We ran r2SCAN+rVV10 on the hexagonal MnSb(10-10)/cubic ZnAl2S4(110) interface and found that its shortest interatomic distance across the interface is 2.34 angstrom and its interface dipole barrier is 0.24 eV.

When the cubic ZnGa2O4(100)/tetragonal AgGaS2(101) interface is calculated with r2SCAN+rVV10, the shortest interatomic distance across the interface is 1.83 angstrom.